DFT results

## Ca5N6Si2 in C2/m, substitutional Fe on the Ca site (Fe_Ca), site 4i at 0.09 0 0.71
HSE results
(2+/1+) level relative to the valence band maximum: 0.07 eV
(2+/1+) level's depth below the conduction band minimum: 3.65 eV
(1+/0) level relative to the valence band maximum: 1.36 eV
(1+/0) level's depth below the conduction band minimum: 2.37 eV
(0/1−) level relative to the valence band maximum: 3.16 eV
(0/1−) level's depth below the conduction band minimum: 0.56 eV

## AuScSnS3 in Cmcm, at 300 K
r²SCAN results
lattice thermal conductivity κL: 1.5 W/(m K)
lattice thermal conductivity κ_pure of isotopically pure material: 1.5 W/(m K)
lattice thermal conductivity at a crystallite size of 100 nm: 1.2 W/(m K)
lattice contribution to the thermal diffusivity: 0.88 mm²/s
isochoric heat capacity Cv: 1.71 MJ/(m³ K)
anharmonic phonon linewidth as a percentage of phonon frequency (weighted by heat capacity): 6.2

## Be3SiAs2Te2 in Pmma
r2SCAN+rVV10 results
calculated bandgap: 0.49 eV

## AlO6TeY in P-31c
r2SCAN shifted to the HSE06 gap results
ordinary refractive index at 589 nm: 1.86
nc(589 nm): 1.82

## Cr3FrSe3 in P6_3/m
r2SCAN + SOC results
selenium orbital moment m_orb for S ∥ a: -0.001 μB

## Ca6In2NO in Fm-3m
r²SCAN results
calcium electric field gradient (Vzz): -5.70 ×10²¹ V/m²
ηQ(Ca): 0.00
magnitude of the Ca quadrupole coupling constant: 5.62 MHz
highest nuclear quadrupole resonance frequency of calcium: 1.20 MHz
indium electric field gradient (Vzz): 0.00 ×10²¹ V/m²
oxygen electric field gradient (Vzz): 0.00 ×10²¹ V/m²

## FeO12P3TiZn in R3c, at 300 K
r2SCAN+U results
Λ_median of heat-carrying phonons: 12 nm
median heat-carrier speed: 3.5 km s⁻¹
median lifetime of heat-carrying phonons: 3.3 ps

## FeMnTi2 in P4/mmm
r²SCAN results
average volume per atom: 13.8 Å3/atom

## KN2Np in C2/m, 237Np Mössbauer spectroscopy
r²SCAN results
Np Mössbauer shift δ (w.r.t. NpAl2): -20 mm/s

## HfN4TaTi2 in I4/mmm
PET-OMAD-S (machine-learned potential) results
lowest ω_opt(Γ) (< 0 if imaginary): 62.80 1/cm

## AlGaSe3TeZn in P1, hole-type charge carriers
HSE06 + SOC results
thermopower at room temperature for a doping level of 1e+18 cm⁻³: 446 uV/K
thermopower at room temperature for a doping level of 1e+19 cm⁻³: 257 uV/K
thermopower at room temperature for a doping level of 1e+20 cm⁻³: 118 uV/K
thermopower at room temperature for a doping level of 1e+21 cm⁻³: 57 uV/K

## Gd3Ag2Al7 in R-3m
r²SCAN results
interband contribution to ε2 at 3 eV: 18
interband contribution to ε2 at 5 eV: 7.2

## monoclinic AlNbO4, substitutional F on the O site (F_O), site 4i at 0.14 0 0.03
r2SCAN with HSE06 band edges results
(1+/0) level relative to the valence band maximum: 4.01 eV
(1+/0) level's depth below the conduction band minimum: 1.11 eV

## apatite-type BrO12Sr5V3
r²SCAN results
incompressibility: 56 GPa

## Cu5Pb in C2/m
GGA-PBEsol results
calculated bandgap: 0.00 eV

## CCr2 in P-3m1
r²SCAN results
remark: metallic, and in good metals electrons carry most of the heat
bulk/shear modulus ratio: 1.11
speed of longitudinal sound waves: 7.15 km s⁻¹
sound velocity vT (shear mode): 4.57 km s⁻¹
mean acoustic wave velocity: 5.02 km s⁻¹
characteristic Debye temperature Θ: 692 K
minimum lattice thermal conductivity κ_min: 1.9 W/(m K)